Pd3Cu3Zn2 intermetallic (space group Pmmm) | DFT (r2SCAN) | energy above the convex hull: 40 meV per atom | atomisation energy per atom: 3.69 eV per atom | density of states at the Fermi level: 0.26 per eV per atom | γ_bare: 4.88 mJ/(mol K²) | volumetric mass density: 10.06 g/cc
LaNi3Sn2 intermetallic (space group P-62m) | DFT (r2SCAN) | energy above the convex hull: 34 meV per atom | atomisation energy per atom: 4.52 eV per atom | density of states at the Fermi level: 0.59 per eV per atom | γ_bare: 8.34 mJ/(mol K²) | volumetric mass density: 8.33 g/cc | energy of formation including the spin-orbit interaction: -0.449 eV per atom
Ni55Si14N31 glass (at.%) | DFT (r2SCAN) (remark: a learned potential made the glass) | lattice vibrational entropy at 300 K: 2.68 k_B per atom | zero point energy EZP: 62.8 meV per atom
Ni4TiGeO8 (space group F-43m) | harmonic phonons (r2SCAN+U, with PBEsol+U's Born charges) | r2SCAN+U vibrational entropy S_vib at 298 K: 237 J/(mol K) | phonon heat capacity at 298 K in the harmonic approximation (r2SCAN+U): 262 J/(mol K) | wavenumber of the softest cell-doubling mode from r²SCAN+U (negative when imaginary): 115 1/cm | ratio of upper to lower edge of the lowest phonon band gap (r2SCAN+U, 1 if no gap): 1.27 | max. phonon frequency at q = 0 (r2SCAN+U, without NAC): 772 1/cm | largest imaginary phonon frequency (r2SCAN+U, reported as negative, 0 if none): 0 1/cm